We ran r²SCAN on SrCuF6 (space group P-1) and found that its electron mass (at 2° from [1−10]) is 2.0 m_e and its electron mass (at 20° from c) is 12 m_e.